Simulation summary

## PbSSeSn in Pm, #6
rVV10 results
conventional cell volume: 224.9 Å³
number of formula units Z: 2

## ScY6GaN8 in P3m1
PBEsol results
unit cell volume: 252.2 Å³
number of formula units Z: 1

## CuMn₄P₄Rb₃ in Amm2, #38
r2SCAN results
cell volume V (24 atoms): 529.2 Å³

## Cs2HgCl2 in P4/nmm
r2SCAN+rVV10 results
unit cell volume (10 atoms): 405.2 Å³

## lanthanum yttrium oxide (LaYO₃) in C2/m, #12
SevenNet-0 (machine-learned potential) results
unit cell volume (20 atoms): 306.6 Å³

## ordered In₀.₅Al₀.₅Sb in P4̄m2, #115
PET-OMat-S (machine-learned potential) results
unit cell volume: 132.8 Å³
number of atoms in the cell: 4

## Cl₂Gd₂HN in Pccm, #49
PBE results
unit cell volume: 217.6 Å³
number of formula units Z: 2

## CuNiSn in P3m1, #156
r2SCAN results
volume of the conventional unit cell: 46.88 Å³
number of atoms in the cell: 3

## Br₈PuRbSr₂ in P2/m, #10
r2SCAN+rVV10 results
unit cell volume (12 atoms): 454.3 Å³

## otavite (cadmium carbonate) in R3̄c, #167
PET-MAD-S 1.6 (machine-learned potential) results
unit cell volume (hexagonal axes, Z = 6): 344.7 Å³
volume per atom: 11.49 Å³

## CsKLi2Se2 in P4mm
LDA results
unit-cell volume: 150.8 Å³
number of formula units Z: 1

## Cu₂Ni₇ in P6̄2m, #189
PBEsol results
volume of the unit cell (Z = 1): 95.91 Å³
volume per atom: 10.66 Å³

## GeO₄Sn in P4̄m2, #115
MACE-MPA-0 (machine-learned potential) results
conventional cell volume: 66.46 Å³
number of formula units Z: 1

## SSeYb₂ in P4/mmm, #123
PBE results
unit cell volume: 96.70 Å³
number of formula units Z: 1

## MoNSc₂ in P1̄, #2
r2SCAN results
conventional cell volume (80 atoms): 1226 Å³

## O₆SnSr₂Ti in P4mm, #99
MACE-MPA-0 (machine-learned potential) results
unit cell volume (Z = 1): 131.4 Å³
volume per atom: 13.14 Å³

## LiI in P63mc
optB88-vdW results
cell volume V (Z = 2): 134.1 Å³

## CsCl-type RhZr
PET-OMat-S (machine-learned potential) results
cell volume V (2 atoms): 35.75 Å³

## Mg4MnSe4Te in I-4
PBEsol results
unit cell volume (20 atoms): 539.3 Å³

## Nb₂Ru₃Ti in P4/mmm, #123
r2SCAN results
volume of the conventional unit cell: 91.73 Å³
number of formula units Z: 1

## BaNiO3 in P63cm
HSE06 results
unit cell volume: 398.7 Å³
number of formula units Z: 6

## SeSr₅Te₄ in I4/mmm, #139
r2SCAN+rVV10 results
unit-cell volume: 715.4 Å³
number of formula units Z: 2

## AsGa₂O₆Sc in P3̄, #147
r2SCAN+D4 results
unit cell volume: 237.6 Å³
number of formula units Z: 2
volume per atom: 11.88 Å³

## La₂Mg₂Pd in I4/mmm, #139
LDA results
unit cell volume: 254.1 Å³
number of formula units Z: 2

## Fe3CoMn3 in Cm
PET-OMat-S (machine-learned potential) results
unit cell volume: 155.2 Å³
number of formula units Z: 2

## Co₂Ni₁₃ in P1̄, #2
r2SCAN results
unit-cell volume (15 atoms): 157.9 Å³

## As₂Mn₂Zn in P3̄m1, #164
rVV10 results
conventional cell volume: 91.40 Å³
number of formula units Z: 1
volume per atom: 18.28 Å³

## gallium dibromide (GaBr₂) in P3̄m1, #164
r2SCAN+rVV10 results
volume of the conventional unit cell: 79.39 Å³
number of atoms in the cell: 3
volume per atom: 26.46 Å³

## Ca₂O₆RhZn in C2/m, #12
r2SCAN results
cell volume (20 atoms): 231.4 Å³
volume per atom: 11.57 Å³

## Cl₆Na₃Tc in R3̄, #148
r2SCAN results
unit cell volume (hexagonal axes): 730.8 Å³
number of atoms in the cell: 30

## GeTiO4 in P-3m1
rigid-ion Morse (force field) results
unit cell volume (Z = 4): 528.0 Å³

## KZn2NpCl8 in R-3
r2SCAN+U results
unit cell volume (hexagonal axes): 1008 Å³
number of atoms in the cell: 36